Computed values

Formula; Space group; System; Theory; Result
orthorhombic AgCuS4Sn2; Fmm2; -; DFT (r2SCAN); "energy above hull 104 meV/atom; cohesive energy 3.44 eV/atom; states at Fermi level 0.13 per eV per atom; unenhanced Sommerfeld coefficient 2.56 mJ/(mol K²); density 4.89 g/cm³; formation energy with spin-orbit coupling -0.302 eV/atom"
CoPtNi3; R3m; (11-20) surface, 3.9 Å film; PBEsol+DMFT; electronic heat capacity coefficient γ 171.85 mJ/(mol K²)
cubic BaGePt; P213; -; DFT (r2SCAN); "energy above hull 0.0 meV/atom; cohesive energy 4.89 eV/atom; states at Fermi level 0.21 per eV per atom; unenhanced Sommerfeld coefficient 1.44 mJ/(mol K²); density 8.59 g/cm³; formation energy with spin-orbit coupling -1.000 eV/atom"
hexagonal AgAlTi; P63/mmc; keeping the TiPdAl lattice; PBEsol+DMFT; electronic heat capacity coefficient γ 8.244 mJ/(mol K²)
Au2Ga phase; -; -; DFT (r2SCAN); "volume change on forming from the elements -4.95 %; heat of formation -39.6 kJ/mol; energy above competing phases 2.64 kJ/mol; Young's modulus 87.0 GPa; bulk modulus 122 GPa; shear modulus 32 GPa"
tetragonal CuFePd2; I4/mmm; -; DFT (r2SCAN); "energy above hull 0.0 meV/atom; cohesive energy 4.36 eV/atom; states at Fermi level 0.40 per eV per atom; unenhanced Sommerfeld coefficient 3.76 mJ/(mol K²); density 10.22 g/cm³"
Y8NiGa2; C2/m; -; DFT (r2SCAN); "energy above hull 84 meV/atom; cohesive energy 4.22 eV/atom; states at Fermi level 0.74 per eV per atom; unenhanced Sommerfeld coefficient 19.2 mJ/(mol K²); density 5.17 g/cm³"
tetragonal Ir3Mg2PdSi4; P-4m2; -; DFT (r2SCAN); "energy above hull 67 meV/atom; cohesive energy 5.42 eV/atom; states at Fermi level 0.34 per eV per atom; unenhanced Sommerfeld coefficient 8.1 mJ/(mol K²); density 8.90 g/cm³; formation energy with spin-orbit coupling -0.652 eV/atom"
AgAl4; I4/mmm; -; DFT (r2SCAN); "energy above hull 26 meV/atom; cohesive energy 3.44 eV/atom; states at Fermi level 0.35 per eV per atom; unenhanced Sommerfeld coefficient 4.10 mJ/(mol K²); density 4.43 g/cm³"
MgSb3; Pmm2; -; r2SCAN+rVV10; "energy above hull 108 meV/atom; cohesive energy 2.65 eV/atom; states at Fermi level 0.30 per eV per atom; unenhanced Sommerfeld coefficient 2.84 mJ/(mol K²); density 5.76 g/cm³; formation energy with spin-orbit coupling -0.101 eV/atom"
AgAlSn; P21/m; -; DFT (r2SCAN); "energy above hull 123 meV/atom; cohesive energy 3.15 eV/atom; states at Fermi level 0.34 per eV per atom; unenhanced Sommerfeld coefficient 2.40 mJ/(mol K²); density 6.92 g/cm³; formation energy with spin-orbit coupling 0.095 eV/atom"
Ba13In2; P-1; -; DFT (r2SCAN); "energy above hull 27 meV/atom; cohesive energy 2.25 eV/atom; states at Fermi level 0.78 per eV per atom; unenhanced Sommerfeld coefficient 27.6 mJ/(mol K²); density 3.85 g/cm³"
orthorhombic O7ReY3; C2221; -; DFT (r2SCAN); "vibrational entropy (50 K) 14 J/(mol K); vibrational entropy (100 K) 55 J/(mol K); vibrational entropy (200 K) 146 J/(mol K); vibrational entropy (298 K) 224 J/(mol K); vibrational entropy (600 K) 392 J/(mol K); vibrational entropy (1000 K) 526 J/(mol K)"
double perovskite IrLuO6Sr2; -; -; DFT (r2SCAN); "energy above hull 0.0 meV/atom; cohesive energy 5.83 eV/atom; states at Fermi level 0.32 per eV per atom; unenhanced Sommerfeld coefficient 7.5 mJ/(mol K²); density 7.92 g/cm³; formation energy with spin-orbit coupling -2.634 eV/atom"
monoclinic CCo2Si2Sr2; C2/m; -; DFT (r2SCAN); "energy above hull 72 meV/atom; cohesive energy 4.59 eV/atom; states at Fermi level 0.46 per eV per atom; unenhanced Sommerfeld coefficient 7.56 mJ/(mol K²); density 4.66 g/cm³"
rhombohedral AsPt3Te4Y8; R-3m; -; r2SCAN+rVV10; "energy above hull 78 meV/atom; cohesive energy 5.61 eV/atom; states at Fermi level 0.74 per eV per atom; unenhanced Sommerfeld coefficient 27.8 mJ/(mol K²); density 7.28 g/cm³; formation energy with spin-orbit coupling -1.472 eV/atom"
monoclinic Ga4MnO8; C2/m; -; r2SCAN+U; "isochoric heat capacity (50 K) 23 J/(mol K); isochoric heat capacity (100 K) 82 J/(mol K); isochoric heat capacity (200 K) 178 J/(mol K); isochoric heat capacity (298 K) 234 J/(mol K); isochoric heat capacity (600 K) 295 J/(mol K); isochoric heat capacity (1000 K) 313 J/(mol K)"
trigonal Co4PdPt; P3m1; keeping the FeCo4Pd lattice; PBEsol+DMFT; electronic heat capacity coefficient γ 91.26 mJ/(mol K²)
monoclinic C3Si3Ta4V2; C2/c; -; DFT (r2SCAN); "energy above hull 89 meV/atom; cohesive energy 7.08 eV/atom; states at Fermi level 0.45 per eV per atom; unenhanced Sommerfeld coefficient 12.6 mJ/(mol K²); density 10.2 g/cm³; formation energy with spin-orbit coupling -0.575 eV/atom"
monoclinic CoRh2; C2/m; ε_[010] = -0.75%, uniaxial; PBEsol+DMFT; electronic heat capacity coefficient γ 27.240 mJ/(mol K²)
tetragonal Ca2PtSi2; P4/mbm; -; DFT (r2SCAN); "energy above hull 81 meV/atom; cohesive energy 4.64 eV/atom; states at Fermi level 0.35 per eV per atom; unenhanced Sommerfeld coefficient 4.15 mJ/(mol K²); density 5.56 g/cm³; formation energy with spin-orbit coupling -0.797 eV/atom"
VNbCN; C2/m; at 3 GPa; PBEsol+DMFT; electronic heat capacity coefficient γ 4.400 mJ/(mol K²)
Y2MgTe4; Fd-3m; -; r2SCAN+rVV10; "isochoric heat capacity (50 K) 79.1 J/(mol K); isochoric heat capacity (100 K) 132.3 J/(mol K); isochoric heat capacity (200 K) 161.7 J/(mol K); isochoric heat capacity (298 K) 168.7 J/(mol K); isochoric heat capacity (600 K) 172.9 J/(mol K); isochoric heat capacity (1000 K) 174.3 J/(mol K)"
BaMo2O2(P2O7)2; P21/c; -; r2SCAN+U; "isochoric heat capacity (50 K) 71 J/(mol K); isochoric heat capacity (100 K) 163 J/(mol K); isochoric heat capacity (200 K) 292 J/(mol K); isochoric heat capacity (298 K) 373 J/(mol K); isochoric heat capacity (600 K) 492 J/(mol K); isochoric heat capacity (1000 K) 540 J/(mol K)"